Simulation summary

Crystal & Space group & System & Method & Result & measured \\
\hline
La7AgMn8O24 & Pm-3m & - & r²SCAN+U & states at the Fermi level 0.078 per eV per atom & - \\
cubic B3Ca4LiN6 & Im-3m, cubic & negative charge carriers (e⁻) & r²SCAN + SOC & Seebeck coefficient at 300 K (doping 1e+18 per cm³) -383 μV/K; Seebeck coefficient at 300 K (doping 1e+19 per cm³) -194 μV/K; Seebeck coefficient at 300 K (doping 1e+20 per cm³) -60 μV/K & - \\
tetragonal La2SnY & P4/mmm, tetragonal & - & r²SCAN & shear modulus 28.4 GPa; Young's modulus 70.9 GPa; Poisson ratio 0.25; density 6.57 g/cm³; hydrostatic bulk modulus 46.3 GPa; universal anisotropy index 0.46 & - \\
zircon-type O4VY & - & [001]–[100] shear strain: +1.5% & HISS+SOC & calculated band gap 5.39 eV & unstrained O4VY (I41/amd): optical gap 4.0 eV (absorption edge, approximate) \\